First-principles data

compound & space group & method & result \\
\hline
germanium(II) oxide & Pmn2₁ & r2SCAN+rVV10 and r2SCAN & electron Frohlich coupling 0.700; electron polaron binding 48 meV; electron polaron mass 0.46 m_e; hole Frohlich coupling 0.754; hole polaron binding 52 meV; hole polaron mass 0.54 m_e \\
samarium orthophosphate & P6₄22 & r2SCAN meta-GGA & electron Frohlich coupling 3.19; electron polaron binding 198 meV; electron polaron mass 1.5 m_e; hole Frohlich coupling 7.05; mean longitudinal polar phonon 59 meV \\
calcium sulfite hemihydrate (Ca₂(SO₃)₂·H₂O) & - & r2SCAN meta-GGA & electron Frohlich coupling 6.46; mean longitudinal polar phonon 51 meV \\
Au₂(SeO₃)₂(SeO₄) & Cmc2₁ & r2SCAN+rVV10 and r2SCAN & electron Frohlich coupling 1.18; electron polaron binding 67 meV; electron polaron mass 0.68 m_e; hole Frohlich coupling 2.67; hole polaron binding 154 meV; hole polaron mass 6.0 m_e \\